When Li$_{\mathrm{Mg}}$ in clinoenstatite-type MgGeO$_3$ (Wyck. 4e, frac. coords [0, 0.73, 0.25]) is calculated with r²SCAN with HSE06 band edges (remark: further charges may be stable), the (0/−) level relative to the valence band maximum is 1.45 eV and the (0/−) level's depth below the conduction band minimum is 3.14 eV. When CsLiHgS$_2$ in Cmme is calculated with r²SCAN+SOC, the VB spin splitting is 0.00 meV, the k-linear spin-splitting coefficient of the valence band is 0.00 eV Å, the spin splitting of the conduction band is 0.00 meV and the linear spin-splitting coefficient of the conduction band is 0.00 eV Å. When Ag$_2$Au$_2$Zn$_7$ in Imm2 is calculated with r2SCAN, the interband imaginary permittivity ε″ at 0.5 eV is 81, the interband imaginary permittivity ε″ at 0.75 eV is 42, the interband imaginary permittivity ε″ at 1 eV is 34, the interband imaginary permittivity ε″ at 1.25 eV is 29, the interband imaginary permittivity ε″ at 1.5 eV is 30 and the interband imaginary permittivity ε″ at 2 eV is 23. We ran r2SCAN on a neutral Y vacancy in Y2CdGe2 in P4/mbm (Y-rich) and found that its E$_f$ (unrelaxed) is 3.62 eV. We ran r²SCAN+rVV10 with HSE06 band edges on an AlInAs$_2$(001) [P$\bar{4}$m2] [zincblende (100)]/ZnSnP$_2$(100) [I$\bar{4}$2d] stack, coincidence cell 3 (remark: not checked against measurements) and found that its valence band discontinuity ΔE$_v$ (positive if higher in AlInAs$_2$) is 0.15 eV and its conduction band discontinuity ΔE$_c$ (positive if higher in AlInAs$_2$) is -0.17 eV. We ran r²SCAN+rVV10 with HSE06 band edges on V$_{\mathrm{As}}$ in Sn$_2$As$_2$Te$_5$ in P$\bar{3}$m1 (Δμ at the growth limit of lowest defect ΔH$_f$) (remark: Its formation energy is below zero at every Fermi level, so either the crystal takes up this defect in bulk, or a competing phase that would limit it isn't listed) and found that its E$_{form}$ (E$_F$ at midgap) is -0.74 eV. When CrZn$_5$ in Cmmm is calculated with r2SCAN, the magnetic moment is 0.00 μ_B/atom. We ran HSE06 on ZrRuPtZn in Pmmm and found that its lowest zone-center optical phonon frequency (negative if imaginary) is 130.4 1/cm.